Calculated properties

According to r2SCAN, BaPd₂AgIn₄ (space group No. 166) has an interband ε_2 at 0.5 eV of 63, an interband ε_2 at 0.75 eV of 33, an interband ε_2 at 1 eV of 18, an interband ε_2 at 1.25 eV of 20, an interband ε_2 at 1.5 eV of 17 and an interband ε_2 at 2 eV of 12.

According to PET-OMat-S (machine-learned potential), Ta₂W₄Mo (space group No. 166) has a bulk modulus B of 261 GPa.

According to r²SCAN+SOC, Co₂Si (space group No. 225) (-2% equibiaxial strain in (001)) has a net magnetization of 0.30 Bohr magnetons per atom.

According to r2SCAN, Al₂O₃ (space group No. 58) has a hole eff. mass (c direction) of 0.81 mₑ and a hole effective mass along b of 39 mₑ.

At the r2SCAN level, LaCm₄N₅ (space group No. 79) shows a Cm 5f PDOS per atom integrated over occupied states of 7.1, a centre of gravity of the filled curium 5f states with respect to the Fermi energy of -2.65 eV, a number of 2p electrons per nitrogen atom in filled states of 4.0 and an occupied N 2p band centre relative to E_F of -2.56 eV.

According to r²SCAN+SOC, HfRu5Si4 (space group P4/mmm) has an electronic density of states near the Fermi level (within about 0.2 eV) of 0.277 states/eV per atom.

According to r²SCAN+rVV10, K₂LiEuI₆ (space group No. 225) has a formation energy per atom of -1.43 eV atom⁻¹.

According to r2SCAN, γ-NaAlO₂ has an electronic contribution to the dielectric constant of 2.48, an ionic part of the relative permittivity of 3.55, a refractive index n of 1.57, an optical birefringence of 0.015, a reflectivity below the band gap of 0.050 and an electronic polarisability of 3.92 Å³ per formula unit. Experiment gives NaAlO2 (Pna21) a refractive index of 1.566 (at 589 nm).

According to r2SCAN, Ba₂SrSc₂O₆ (space group No. 139) (300 K) has a phonon thermal conductivity (κ_ph) of 4.0 W/(m·K), a phonon thermal conductivity of the isotopically pure crystal of 4.1 W/(m·K), a phonon thermal conductivity for a grain size of 100 nm of 3.2 W/(m·K), a phonon thermal diffusivity of 1.9 mm²/s, a heat capacity at constant volume (C_v) of 2.18 MJ/(m³ K) and a heat-capacity-weighted anharmonic linewidth (% of frequency) of 2.5.

According to r²SCAN+rVV10, RbPrSe₂ (space group No. 166) has an electron density-of-states effective mass of 1.3 mₑ, an electron effective density of states (Nc) at 300 K of 3.8e+19 cm^-3, an E_CB2 − E_CB1 of 2.24 eV, a m_h* of 0.76 mₑ, a DOS effective mass m*_DOS (holes) of 1.5 mₑ and an effective density of states at the valence band edge at 300 K of 4.5e+19 cm^-3.

At the isotropic Eliashberg theory in PBEsol level, HoS (space group No. 225) shows a superconducting transition temperature from isotropic Eliashberg theory of 2.2 K.

At the r²SCAN+U+rVV10 level, MgMoF₆ (space group No. 148) shows a modulus of rigidity (G) of 28 GPa and a Young's modulus E of 64 GPa.

At the r2SCAN level, La₂Rh₃PtGa₄ (space group No. 115) shows an elastic modulus c11 of 167 GPa, an elastic modulus c12 of 99.7 GPa, an elastic modulus c13 of 110 GPa, an elastic modulus c33 of 174 GPa, an elastic modulus c44 of 39.0 GPa and an elastic modulus c66 of 28.6 GPa.

According to r2SCAN, Cu₂PdGeO₅ (space group No. 10) has a V/N of 10.6 Å³ per atom.

According to r2SCAN, Y₃Ni₂Zn₄ (space group No. 12) has a formation energy per atom of -0.40 eV atom⁻¹.

According to r2SCAN, Ba2Mg7F18 (space group P-1) has an elastic modulus c44 of 46.3 GPa, an elastic modulus c55 of 42.8 GPa, an elastic modulus c66 of 45.5 GPa, an elastic modulus c14 of 2.0 GPa, an elastic modulus c15 of -10.9 GPa and an elastic modulus c16 of 0.4 GPa.

According to r²SCAN+rVV10, P-6m2 MoP(0001) on Fddd TiGe2(001) has an ideal work of separation (W_sep) of 4.60 J/m^2, a shortest film–substrate distance of 2.45 angstrom and a ΔΦ (film relative to the substrate) of 0.05 eV.

According to HSE06+D3, HgPO2I (space group P21/m) has a maximum phonon frequency at Γ (simulation cell) of 934.6 cm^-1.

According to r²SCAN+rVV10, KLaTi2Bi2O2 (space group P4/nmm) has a calculated density of 6.85 g cm⁻³, a ΔE vs. competing phases of 64 meV/atom, an atomization energy per atom of 5.04 eV atom⁻¹ and a DOS at E_F of 0.09 per eV per atom.

At the r²SCAN+rVV10 level, Cs₂AuCl₅ (space group No. 107) shows a number of 5p electrons per cesium atom in filled states of 6.0, a Cs 5p-band center vs. VBM (occupied states) of -6.92 eV, a number of 5d electrons per gold atom in filled states of 9.0, an Au 5d-band center vs. VBM (occupied states) of -4.32 eV, a number of 3p electrons per chlorine atom in filled states of 5.5 and a Cl 3p-band center vs. VBM (occupied states) of -2.22 eV.

At the WC level, rutile-type WO₂ shows an electronic density of states near the Fermi level (within about 0.4 eV) of 0.305 states/eV per atom.

According to r2SCAN, TaCr₂Si₆ (space group No. 21) has a Ta-site V_zz of -10.3 ×10²¹ V/m², a η_Q(Ta) of 0.67, a magnitude of e²qQ/h at the Ta site of 793 MHz, a highest Ta NQR frequency of 162 MHz, a Cr-site V_zz of -2.12 ×10²¹ V/m² and a η_Q(Cr) of 0.64.

At the r2SCAN level, Ba4Au3Ge (space group Pmm2) shows a modulus of rigidity (G) of 14.0 GPa, a Young's modulus E of 36.9 GPa, a Poisson's ratio ν of 0.32, a calculated density of 7.48 g cm⁻³, a bulk modulus of 33.9 GPa and an A_U of 0.08.

At the r²SCAN+rVV10 with HSE06 band edges level, MgSc₂S₄(100)/hexagonal GaN(112̄0) shows a VBO (film − the substrate) of -0.776 eV and a CBO (film − the substrate) of -1.37 eV.

According to r2SCAN, Li₁₁Zr₂₄N₃₆ (space group No. 47) has a formation energy per atom of -1.68 eV atom⁻¹.

According to r2SCAN, LiCaPt2Si2 (space group P-3m1) has a mean Bader charge on lithium atoms of 0.85 e, a mean Bader charge on calcium atoms of 1.46 e, a mean Bader charge on platinum atoms of -1.88 e and a mean Bader charge on silicon atoms of 0.72 e.

According to r2SCAN, CdGaON (space group No. 29) (remark: signs depend on the cell's orientation) has an electronic term of the EO tensor element r33 of 3.82 pm/V, an electronic term of the EO tensor element r13 of 0.29 pm/V, an electronic term of the EO tensor element r42 of 1.12 pm/V, an electronic term of the EO tensor element r51 of 0.29 pm/V and an electronic term of the EO tensor element r23 of 1.13 pm/V.

According to r2SCAN, Sr₂F₅ (space group No. 72) has a bulk modulus B of 75 GPa.

At the PBEsol+SOC level, Ta₅Se₂ (space group No. 139) shows an ω_p (E ∥ a) of 4.1 eV and an ω_p (E ∥ c) of 2.2 eV.

According to PET-OMat-S (machine-learned potential), TaVC (space group No. 8) has a lowest optical phonon frequency at Γ (imaginary shown as negative) of 106.5 cm^-1.

At the r2SCAN level, Y2CoAuC (space group P4/mmm) shows a computed band gap of 0.00 eV.

At the GFN1-xTB (tight binding) level, W (space group No. 191) (remark: without LO-TO splitting) shows an ω_max(Γ) of 201 cm^-1.